Computed values

Within rVV10, ordered MoReS₂.₅Se₁.₅ (space group Pm) is found to have a unit cell volume (12 atoms) of 232.7 Å³.

Within r2SCAN+rVV10, Rb₂SnO₂ (space group P2₁2₁2₁) is found to have a unit cell volume of 471.8 Å³ and a number of formula units Z of 4.